When Pt_i in N-Si glass (42.9 at.% Si, balance N) is calculated with HSE06 (remark: this method missed its lab check in oxides; a learned potential made the glass; often inside a band), the standard deviation of the vertical +1 → +2 trap level above the valence band edge, taken over sites is 0.14 eV.